Computed values

ZnBiP$_{14}$ (space group Pnma) was studied in DFT (r2SCAN), where its density of states at the Fermi level equals 0.23 per eV per atom. Al$_3$B$_{28}$ (space group P1) was studied in DFT (r2SCAN), where its density of states at the Fermi level equals 0.036 per eV per atom. Co$_2$Se$_3$ (cobalt(III) selenide) (space group R$\bar{3}$c) was studied in DFT (r2SCAN), where its density of states at the Fermi level equals 0.21 per eV per atom. Within DFT (r2SCAN), CoPt$_2$ (space group I4/mmm) is found to have a density of states at the Fermi level of 0.63 per eV per atom.